Simulation summary

GaLa₃Zn₂ (space group P4/mmm) was studied in r2SCAN meta-GGA, where its mean net atomic charge of La from Bader analysis equals 1.14 e, its mean net atomic charge of Zn from Bader analysis equals -1.08 e and its mean net atomic charge of Ga from Bader analysis equals -1.27 e.

Within r2SCAN meta-GGA, Pt2Cu5Ge (space group Pbam) is found to have a mean net atomic charge of Pt from Bader analysis of -0.75 e, a mean net atomic charge of Cu from Bader analysis of 0.21 e and a mean net atomic charge of Ge from Bader analysis of 0.45 e.

Within r2SCAN meta-GGA, AgSnAsS4 (space group Imma) is found to have a mean net atomic charge of Ag from Bader analysis of 0.48 e, a mean net atomic charge of Sn from Bader analysis of 1.69 e, a mean net atomic charge of As from Bader analysis of 0.94 e and a mean net atomic charge of S from Bader analysis of -0.78 e.

Within r2SCAN+rVV10, AcS₄SbTl₂ (space group Imma) is found to have a mean net atomic charge of Tl from Bader analysis of 0.57 e, a mean net atomic charge of Ac from Bader analysis of 2.05 e, a mean net atomic charge of Sb from Bader analysis of 1.27 e and a mean net atomic charge of S from Bader analysis of -1.11 e.

Within r2SCAN+rVV10, Cl₆LaNa₂Tl (space group R3) is found to have a mean net atomic charge of Na from Bader analysis of 0.88 e, a mean net atomic charge of Tl from Bader analysis of 0.77 e, a mean net atomic charge of La from Bader analysis of 2.12 e and a mean net atomic charge of Cl from Bader analysis of -0.78 e.

Ba₂HfN₄Zr (space group P4mm) was studied in r2SCAN meta-GGA, where its mean net atomic charge of Ba from Bader analysis equals 1.39 e, its mean net atomic charge of Hf from Bader analysis equals 2.26 e, its mean net atomic charge of Zr from Bader analysis equals 2.22 e and its mean net atomic charge of N from Bader analysis equals -1.81 e.

La₄PS₂Se (space group P2/m) was studied in r2SCAN+rVV10, where its mean net atomic charge of La from Bader analysis equals 1.60 e, its mean net atomic charge of P from Bader analysis equals -1.88 e, its mean net atomic charge of Se from Bader analysis equals -1.45 e and its mean net atomic charge of S from Bader analysis equals -1.54 e.

InRuTh (space group C2/m) was studied in r2SCAN meta-GGA, where its mean net atomic charge of Th from Bader analysis equals 1.48 e, its mean net atomic charge of Ru from Bader analysis equals -1.22 e and its mean net atomic charge of In from Bader analysis equals -0.26 e.

Within r2SCAN meta-GGA, BiIrTi₆ (space group Pm3̄) is found to have a mean net atomic charge of Ti from Bader analysis of 0.76 e, a mean net atomic charge of Ir from Bader analysis of -3.03 e and a mean net atomic charge of Bi from Bader analysis of -1.55 e.

Within r2SCAN meta-GGA, Al₂S₄Zn (space group I4̄) is found to have a mean net atomic charge of Zn from Bader analysis of 0.97 e, a mean net atomic charge of Al from Bader analysis of 2.35 e and a mean net atomic charge of S from Bader analysis of -1.42 e.

Within r2SCAN meta-GGA, Mg₂Pt₂Zn (space group Immm) is found to have a mean net atomic charge of Mg from Bader analysis of 1.61 e, a mean net atomic charge of Pt from Bader analysis of -1.76 e and a mean net atomic charge of Zn from Bader analysis of 0.31 e.

ClF₆U₂ (space group C2/m) was studied in r2SCAN+U, where its mean net atomic charge of U from Bader analysis equals 2.66 e, its mean net atomic charge of Cl from Bader analysis equals -0.66 e and its mean net atomic charge of F from Bader analysis equals -0.78 e.

Within r2SCAN meta-GGA, LaPt₁₀Sr (space group Pmmm) is found to have a mean net atomic charge of Sr from Bader analysis of 1.48 e, a mean net atomic charge of La from Bader analysis of 1.81 e and a mean net atomic charge of Pt from Bader analysis of -0.33 e.

AgCo₆P₄ (space group P6̄m2) was studied in r2SCAN meta-GGA, where its mean net atomic charge of Co from Bader analysis equals 0.22 e, its mean net atomic charge of Ag from Bader analysis equals 0.32 e and its mean net atomic charge of P from Bader analysis equals -0.41 e.

C₂NOSc₄ (space group I4̄m2) was studied in r2SCAN meta-GGA, where its mean net atomic charge of Sc from Bader analysis equals 1.80 e, its mean net atomic charge of C from Bader analysis equals -1.95 e, its mean net atomic charge of O from Bader analysis equals -1.47 e and its mean net atomic charge of N from Bader analysis equals -1.85 e.

Within r2SCAN meta-GGA, Ge₃MgPt₄Y₂ (space group P4̄m2) is found to have a mean net atomic charge of Y from Bader analysis of 1.83 e, a mean net atomic charge of Mg from Bader analysis of 1.59 e, a mean net atomic charge of Pt from Bader analysis of -1.38 e and a mean net atomic charge of Ge from Bader analysis of 0.09 e.

Al₃IrNb₁₂ (space group Pmmm) was studied in r2SCAN meta-GGA, where its mean net atomic charge of Nb from Bader analysis equals 0.24 e, its mean net atomic charge of Ir from Bader analysis equals -2.16 e and its mean net atomic charge of Al from Bader analysis equals -0.26 e.

Within r2SCAN+rVV10, C6H4ClN3O4 (space group P21) is found to have a mean net atomic charge of C from Bader analysis of 0.24 e, a mean net atomic charge of H from Bader analysis of 0.34 e, a mean net atomic charge of O from Bader analysis of -0.50 e, a mean net atomic charge of N from Bader analysis of -0.21 e and a mean net atomic charge of Cl from Bader analysis of -0.18 e.

Within r2SCAN meta-GGA, Ti3Ta2Co2 (space group C2/m) is found to have a mean net atomic charge of Ti from Bader analysis of 1.09 e, a mean net atomic charge of Ta from Bader analysis of 0.03 e and a mean net atomic charge of Co from Bader analysis of -1.66 e.

Within r2SCAN meta-GGA, Al₆Cu₅Ir (space group Immm) is found to have a mean net atomic charge of Ir from Bader analysis of -3.72 e, a mean net atomic charge of Cu from Bader analysis of -1.33 e and a mean net atomic charge of Al from Bader analysis of 1.73 e.

NiSi2P3 (space group Imm2) was studied in r2SCAN meta-GGA, where its mean net atomic charge of Ni from Bader analysis equals 0.13 e, its mean net atomic charge of Si from Bader analysis equals 2.02 e and its mean net atomic charge of P from Bader analysis equals -1.39 e.

MnAgAuAl (space group F-43m) was studied in r2SCAN meta-GGA, where its mean net atomic charge of Mn from Bader analysis equals 0.87 e, its mean net atomic charge of Ag from Bader analysis equals -0.66 e, its mean net atomic charge of Au from Bader analysis equals -1.70 e and its mean net atomic charge of Al from Bader analysis equals 1.49 e.

Within r2SCAN+U, CuF₄Ni (space group P2₁/c) is found to have a mean net atomic charge of Cu from Bader analysis of 1.46 e, a mean net atomic charge of Ni from Bader analysis of 1.52 e and a mean net atomic charge of F from Bader analysis of -0.74 e.

Ba₂PuS₆Th (space group P2₁/c) was studied in r2SCAN+rVV10, where its mean net atomic charge of Ba from Bader analysis equals 1.52 e, its mean net atomic charge of Th from Bader analysis equals 2.36 e, its mean net atomic charge of Pu from Bader analysis equals 1.99 e and its mean net atomic charge of S from Bader analysis equals -1.23 e.

MgNiY (space group C2/m) was studied in r2SCAN meta-GGA, where its mean net atomic charge of Y from Bader analysis equals 1.44 e, its mean net atomic charge of Mg from Bader analysis equals 0.97 e and its mean net atomic charge of Ni from Bader analysis equals -2.36 e.

Within r2SCAN meta-GGA, GeLa₄Zn₃ (space group P4/mmm) is found to have a mean net atomic charge of La from Bader analysis of 1.18 e, a mean net atomic charge of Zn from Bader analysis of -1.05 e and a mean net atomic charge of Ge from Bader analysis of -1.55 e.

Within r2SCAN meta-GGA, AgCa₂Mg (space group P4/mmm) is found to have a mean net atomic charge of Ca from Bader analysis of 1.27 e, a mean net atomic charge of Mg from Bader analysis of -0.92 e and a mean net atomic charge of Ag from Bader analysis of -1.61 e.

Within r2SCAN meta-GGA, FePt₁₄Rh (space group Amm2) is found to have a mean net atomic charge of Fe from Bader analysis of 1.03 e, a mean net atomic charge of Rh from Bader analysis of 0.18 e and a mean net atomic charge of Pt from Bader analysis of -0.09 e.

Within r2SCAN meta-GGA, As₂PdSb (space group C2/m) is found to have a mean net atomic charge of Pd from Bader analysis of -0.30 e, a mean net atomic charge of Sb from Bader analysis of 0.47 e and a mean net atomic charge of As from Bader analysis of -0.09 e.

Cu₅Ge₃Sr₂ (space group Ibam) was studied in r2SCAN meta-GGA, where its mean net atomic charge of Sr from Bader analysis equals 1.38 e, its mean net atomic charge of Cu from Bader analysis equals -0.24 e and its mean net atomic charge of Ge from Bader analysis equals -0.51 e.

Within r2SCAN meta-GGA, Hf₂NScZn (space group P4/mmm) is found to have a mean net atomic charge of Sc from Bader analysis of 1.44 e, a mean net atomic charge of Hf from Bader analysis of 1.15 e, a mean net atomic charge of Zn from Bader analysis of -1.60 e and a mean net atomic charge of N from Bader analysis of -2.14 e.

Within r2SCAN meta-GGA, Fe₁₄GaTi (space group Cmmm) is found to have a mean net atomic charge of Ti from Bader analysis of 1.21 e, a mean net atomic charge of Fe from Bader analysis of -0.07 e and a mean net atomic charge of Ga from Bader analysis of -0.23 e.